Simulation summary

tetragonal SrAu2Ga2 (I4/mmm) by r2SCAN → mean Bader basin volume (Sr) 19.0 Å³, mean Bader basin volume (Au) 26.0 Å³, mean Bader basin volume (Ga) 18.3 Å³
Mg2CuGe2 (C2/m) by r2SCAN → mean Bader basin volume (Mg) 6.6 Å³, mean Bader basin volume (Cu) 17.8 Å³, mean Bader basin volume (Ge) 28.4 Å³
Co3Ni (Pmmn) by r2SCAN → mean Bader basin volume (Co) 10.5 Å³, mean Bader basin volume (Ni) 10.8 Å³
trigonal Rb3Ag2CaCl9 (P-3m1) by r²SCAN+rVV10 → mean Bader basin volume (Rb) 29.2 Å³, mean Bader basin volume (Ag) 15.5 Å³, mean Bader basin volume (Ca) 12.3 Å³, mean Bader basin volume (Cl) 30.9 Å³